When Cd3TeSe2 in P3m1 is calculated with r²SCAN+rVV10, the unit cell volume is 364.8 Å³ and the number of atoms in the cell is 12.
We ran r²SCAN+U on KNaBaCu4O8 in Pmmn and found that its unit cell volume is 464.7 Å³ and its number of formula units Z is 2.
We ran r²SCAN+D3(BJ) on AgNS2 in Imm2 and found that its unit cell volume (Z = 2) is 141.1 Å³.
We ran PBE on PtPb3P2 in P1 and found that its unit cell volume is 317.2 Å³, its number of atoms in the cell is 12 and its volume per atom is 26.43 Å³.
When ordered SnS1.5Se0.5 in C2/m is calculated with LDA, the unit cell volume is 537.3 Å³ and the number of atoms in the cell is 24.
When MgIrZn in I4mm is calculated with r²SCAN, the unit cell volume (6 atoms) is 88.89 Å³ and the volume per atom is 14.81 Å³.
We ran optPBE-vdW on Rb2InLuS4 in P2/m and found that its unit cell volume is 211.8 Å³, its number of atoms in the cell is 8 and its volume per atom is 26.47 Å³.
When Sn3Si5 in Cm is calculated with PET-MAD-S 1.6 (machine-learned potential), the unit cell volume is 402.6 Å³ and the number of formula units Z is 2.
When BaCaZn2Ge2 in P-6m2 is calculated with PBE, the unit cell volume is 151.8 Å³ and the number of formula units Z is 1.
When TaCo2Cu in Fm-3m is calculated with HSE12s, the unit cell volume (16 atoms) is 193.0 Å³.
When CsLuMo2O8 in Pccm is calculated with r²SCAN, the unit cell volume (Z = 2) is 379.9 Å³.
We ran PBE+D3(BJ) on Mg4ZnO5 in I4/m and found that its unit cell volume is 193.9 Å³, its number of formula units Z is 2 and its volume per atom is 9.695 Å³.